Computed values

Calculations on cubic VN(100) on top of monoclinic ZrS3(001) with r2SCAN+rVV10 (remark: this method failed a lab check: work of separation) yield an ideal work of separation of 0.584 J/m^2. Calculations on zinc-blende BeO with DFT (PBEsol) yield a formation energy of -2.83 eV/atom. Experiment gives BeO (wurtzite, P63mc) a formation enthalpy of -609.6 kJ/mol (298 K). With HSE06+SOC, we obtain for electron transport in calcium zirconium oxide CaZr4O9 (space group C2/m, no. 12) a maximum power factor per unit relaxation time (PF/τ) at 300 K of 4.5 ×10¹⁰ W/(m K² s), a maximum power factor per unit relaxation time (PF/τ) at 600 K of 9.1 ×10¹⁰ W/(m K² s) and a maximum power factor per unit relaxation time (PF/τ) at 900 K of 13 ×10¹⁰ W/(m K² s). Calculations on the barium hafnium oxide Ba2HfO4 (space group I4/mmm, no. 139) with DFT (r2SCAN) yield a r2SCAN electronic dielectric constant of 4.07. Calculations on ScNaP2S6 (space group Fdd2, no. 43) with DFT (r2SCAN) yield a static relative permittivity of 7.1. With hybrid DFT (HSE06), we obtain for the Zr-Zn-In compound Zr3Zn2In (space group P4/mmm, no. 123) a softest optical mode frequency at q = 0 (negative if unstable) of 74.40 1/cm. With DFT (r2SCAN), we obtain for NaZnGe (space group Imm2) a density of 4.61 g cm⁻³, a decomposition energy ΔEd (compound minus competing phases) of 21 meV atom⁻¹, an E_coh of 2.29 eV/atom and a DOS(EF) of 0.26 per eV per atom. Calculations on electron transport in Sr3SiO5 (space group I4/mcm, no. 140) with HSE06+SOC yield a 300 K Seebeck coefficient when doped to 1e+18 carriers per cubic centimeter of -375 μV K⁻¹, a 300 K Seebeck coefficient when doped to 1e+19 carriers per cubic centimeter of -187 μV K⁻¹, a 300 K Seebeck coefficient when doped to 1e+20 carriers per cubic centimeter of -58 μV K⁻¹ and a 300 K Seebeck coefficient when doped to 1e+21 carriers per cubic centimeter of -48 μV K⁻¹. Calculations on Y3Bi2Se (space group P-3m1) with r2SCAN+rVV10 yield a reflectance (λ = 450 nm) of 39 %, a reflectance (λ = 550 nm) of 40 %, a reflectance (λ = 633 nm) of 38 % and a reflectance (λ = 650 nm) of 38 %. With DFT (r2SCAN), we obtain for SnMg2SiN4 (space group I-42m, no. 121) (T = 300 K) an a-axis phonon thermal conductivity κph of 53 W m⁻¹ K⁻¹, a lattice thermal conductivity along the b axis of 53 W m⁻¹ K⁻¹ and a lattice thermal conductivity κl in the c direction of 42 W m⁻¹ K⁻¹. Calculations on the lithium magnesium zinc nitride Li2MgZnN2 (space group R3m, no. 160) with DFT (r2SCAN) yield a mh* (harmonic average over directions) of 0.525 mₑ. With DFT (r2SCAN), we obtain for the (100) surface of ScRh3Ga2 (space group Cmmm) a work function of 4.44 eV. With r2SCAN+SOC, we obtain for hole transport in hexagonal-diamond Ge (space group P63/mmc, no. 194) (remark: The undoped crystal's own electrons and holes change the coefficient by 10 μV/K or more up to 10¹⁹ per cm³ at 300 K, up to 10¹⁹ at 600 K and up to 10²⁰ at 900 K, and the second set's often at heavier doping and lower temperature too. Those values, of which some even have their sign reversed, hang on the gap, and on giving electrons and holes the same relaxation time. r2SCAN can close a real gap. HSE06 gives these bands a gap of 0.29 eV) a maximum power factor divided by relaxation time at 300 K with a Seebeck coefficient magnitude of at least 100 μV/K of 2.6 ×10¹⁰ W/(m K² s), a maximum power factor divided by relaxation time at 600 K with a Seebeck coefficient magnitude of at least 100 μV/K of 10 ×10¹⁰ W/(m K² s) and a maximum power factor divided by relaxation time at 900 K with a Seebeck coefficient magnitude of at least 100 μV/K of 22 ×10¹⁰ W/(m K² s). Calculations on the (10-11) surface of hexagonal BaVSe3 (space group P63/mmc) (ending in half a plane of Se over V and, on the other side, ending in half a plane of Se over BaSe) with DFT (r2SCAN) yield a mean surface excess energy per unit area of 0.24 J/m^2 and a mean tensile surface stress τ (in-plane average) of 0.4 N/m. Calculations on a vertical ZrSeS/Bi2Te2S heterostructure of monolayers with r2SCAN+rVV10 with HSE06 band edges yield a band offset CBM(top layer) − CBM(bottom layer) of 0.126 eV. With DFT (r2SCAN), we obtain for the scandium titanium germanide ScTi6Ge4 (space group R-3m, no. 166) a product of resistivity and electron mean free path along the least favourable axis of 36.8 ×10⁻¹⁶ Ω m² and a transport spin polarisation of -20 %. With DFT (r2SCAN), we obtain for the rubidium ruthenium fluoride RbRuF6 (space group R-3m, no. 166) a B of 19 GPa. Calculations on the lanthanum nickel silicide LaNi2Si (space group Pmmn, no. 59) with vdW-DF-cx (remark: doubtful: it includes the strain energy of another functional's geometry) yield a formation energy of -0.65 eV/atom. With DFT (r2SCAN), we obtain for the yttrium hafnium iridium germanide Y2HfIr4Ge3 (space group P-4m2, no. 115) a formation energy of -0.91 eV/atom. With r2SCAN+rVV10, we obtain for the scandium indium iodide ScIn4I7 (space group C2/m, no. 12) a formation energy relative to the convex hull of 57 meV atom⁻¹, an E_coh of 2.85 eV/atom, a density of 4.98 g cm⁻³ and a DFT+SOC formation energy of -0.753 eV/atom. With DFT (LDA), we obtain for the (101) facet of Mg-Au-Zn compound Mg3Au2Zn (space group P4/mmm, no. 123) (9.4 Å thick) a N(E) within ~0.2 eV of EF of 0.371 states/eV per atom. Calculations on SrMgAu4Zn2 (space group R-3m) with DFT (r2SCAN) yield an optical absorption per unit volume of a small spherical particle in water between 400 and 700 nm of 19 μm²/μm³ and an optical absorption per unit volume of a small spherical particle in water between 700 and 1350 nm of 2.6 μm²/μm³. Calculations on SeF (space group P1, no. 1) with r2SCAN+rVV10 yield a mean atomic volume of 18.6 Å³/atom. Calculations on ferroelectric RbH2AsO4 with DFT (r2SCAN) yield an electron effective mass along [010] of 0.51 mₑ, an effective mass of electrons along the crystallographic a axis of 0.51 mₑ and an electron effective mass along [001] of 0.58 mₑ. With DFT (PBEsol), we obtain for Ga2MgGeN4 (space group Pm, no. 6) a mh* (harmonic average over directions) of 1.248 mₑ, a G_VRH of 91.76 GPa, a Young's modulus (Voigt–Reuss–Hill average) of 233.1 GPa, a Poisson's ratio (Voigt–Reuss–Hill average) of 0.270 and a polycrystalline longitudinal sound velocity of 7.458 km s⁻¹. Calculations on SrO2H2 (space group Pnma, no. 62) with DFT (r2SCAN) yield a formation energy relative to the convex hull of 0.0 meV atom⁻¹, an E_coh of 4.40 eV/atom and a density of 3.47 g cm⁻³. With r2SCAN+U shifted to the HSE06 gap, we obtain for RbGdNiO3 (space group Cmcm) a refractive index in the long-wavelength limit of 1.84, an electronic contribution to the dielectric constant of 3.40, an index of refraction n for 589 nm light of 1.89, a double refraction at long wavelengths of 0.137, a birefringence value (Δn) at λ = 589 nm of 0.161 and an Abbe number of 27. With r2SCAN+rVV10, we obtain for the (010) facet of cesium copper scandium telluride CsCu2Sc3Te6 (space group C2/m, no. 12) (CsCu2Sc3Te6-terminated, with CsCu2Sc3Te6 beneath, from the bulk band edges) a surface electron affinity of 4.14 eV. Calculations on a neutral O vacancy in Te2O5 (space group P21) (site 2a at 0.33 0.21 0.22, O-rich) with DFT (r2SCAN) yield an unrelaxed formation energy E_f of 2.20 eV and a ΔM_net of 0.0 Bohr magnetons. With DFT (r2SCAN), we obtain for the Ni-Pt-Zn compound Ni4Pt5Zn (space group P4/mmm, no. 123) a product of resistivity and electron mean free path along the least favourable axis of 14.4 ×10⁻¹⁶ Ω m² and a transport spin polarisation of 44 %. With DFT (r2SCAN), we obtain for the Rh-Pd-Cu compound RhPd2Cu9 (space group P4/mmm, no. 123) a mean atomic volume of 12.3 Å³/atom. Calculations on Sc2Pd2Ga3Ge (space group Cm) with DFT (r2SCAN) yield a formation energy of -0.77 eV/atom.